Simulation summary

r2SCAN+rVV10 run on tetragonal GeIn₂Te (I-42d) finished: cell volume = 515.0 Å³, number of formula units Z = 4
DFT-r2SCAN run on tetragonal O₆Sc₂U (P4₂/mnm) finished: volume of the conventional unit cell = 231.5 Å³, number of atoms in the cell = 18, volume per atom = 12.86 Å³
PET-OMat-S (machine-learned potential) run on tetragonal AlAuHg₂Se₄ (I-42m) finished: unit cell volume = 444.3 Å³, number of atoms in the cell = 16
DFT-PBE run on hexagonal Na₂O₄SnSr (P-6m2) finished: cell volume V (8 atoms) = 132.0 Å³, volume per atom = 16.49 Å³
DFT (LDA) run on orthorhombic Cd₂Cl₆Hg (Immm) finished: unit cell volume (18 atoms) = 425.8 Å³
DFT-PBEsol run on trigonal C₄N₄Ta₃VZr₄ (P3m1) finished: cell volume = 183.2 Å³, number of atoms in the cell = 16
DFT-r2SCAN run on tetragonal AgBaGe (P4/nmm) finished: unit cell volume (6 atoms) = 167.7 Å³, volume per atom = 27.96 Å³
DFT-r2SCAN run on MgPtPd2 (P4/mmm) finished: unit cell volume (Z = 1) = 60.73 Å³
PET-MAD-S 1.6 (machine-learned potential) run on cubic H₆Rb₂Si (Fm-3m) finished: volume of the unit cell = 534.2 Å³, number of formula units Z = 4, volume per atom = 14.84 Å³
DFT-r2SCAN run on trigonal F₆Hg₂Pa (P-31m) finished: unit cell volume (Z = 1) = 160.8 Å³
DFT-r2SCAN run on tetragonal BaGe₂RuZn (I-4m2) finished: unit cell volume = 219.8 Å³, number of formula units Z = 2
r2SCAN+rVV10 run on vacancy-ordered double perovskite Cs2ZrBr6 (Fm-3m) finished: unit cell volume = 1254 Å³, number of formula units Z = 4
DFT-PBEsol run on monoclinic Ba₆N₂P (C2/m) (remark: doubtful: it relaxed to a cell whose proportions differ from the given one's by over 8%) finished: cell volume (18 atoms) = 680.9 Å³, volume per atom = 37.83 Å³
PET-OMAD-S (machine-learned potential) run on TiSiC2 (P3m1) finished: unit cell volume = 186.0 Å³, number of formula units Z = 4
SevenNet-0 (machine-learned potential) run on orthorhombic RuTi₃ (Cmcm) finished: conventional cell volume (Z = 4) = 255.6 Å³, volume per atom = 15.98 Å³
DFT-PBEsol run on orthorhombic sodium tantalate (NaTaO₃) (Pnma) finished: volume of the conventional unit cell = 258.1 Å³, number of formula units Z = 4